DFT results

HSE12s predicts that VRhAs (Pnma, No. 62) has a net magnetic moment μ of 0.9 Bohr magnetons per atom.